[DD-r²SCANH] KLi₂VO₄ in I4̄2m, at 2.5 GPa: calculated direct gap Eg,dir = 7.316 eV
[r2SCAN] Bi₄V₂O₁₁ in Cm: electron Fröhlich parameter αe = 3.61, e⁻ polaron binding energy = 183 meV, polaronic electron mass = 4.0 m_0, Frohlich coupling strength for holes = 4.61, polaron binding energy Ep (holes) = 240 meV, mean LO phonon frequency ωLO = 48 meV
[r²SCAN+U] BaFe₂(P₂O₇)₂ in C2/c (remark: without LO-TO splitting): ω_max(Γ) = 1239 1/cm
[r2SCAN] LaScZn₂ in P4/mmm: La 5d projected DOS at the Fermi level (states/eV per La atom) = 1.22, La 4f projected DOS at the Fermi level (states/eV per La atom) = 0.13, Sc 3d projected DOS at the Fermi level (states/eV per Sc atom) = 1.06, Zn 3d projected DOS at the Fermi level (states/eV per Zn atom) = 0.015
[Boltzmann equation in r²SCAN] zinc cobaltite (ZnCo₂O₄) in P2/m: proportion of κL due to wave-like phonon tunnelling at room temperature (Boltzmann equation, r2SCAN) = 3.14 %, highest-to-lowest directional ratio of lattice thermal conductivity κl at room temperature obtained by solving the BTE with r2SCAN force constants = 4.13, smallest eigenvalue of the κL tensor at room temperature (r2SCAN-BTE) = 3.98 W/(m·K), mean relative spectral width of the phonon modes at room temperature from Boltzmann transport theory at the r²SCAN level = 1.96 %, average lattice thermal conductivity at room temperature from the Boltzmann transport equation with r2SCAN = 10.92 W/(m·K)
[MACE-MPA-0 (machine-learned potential)] GaAl4Sb2As3 in I-4m2: lowest Γ-point phonon frequency excluding acoustic modes (imaginary reported as negative) = 53.22 1/cm
[r²SCAN+U] α-MnMoO4-type CrVO4 in C2/m: rms displacement of O along the a axis at 298 K = 0.092 angstrom, rms vibrational amplitude of O in the b direction at 298 K = 0.094 angstrom, root-mean-square displacement of oxygen along the c axis at 298 K = 0.089 angstrom
[r²SCAN+U] Mn₂O₃F in Imma: mean Bader atomic volume of manganese = 7.2 Å3, mean Bader atomic volume of oxygen = 11.6 Å3, mean Bader atomic volume of fluorine = 10.8 Å3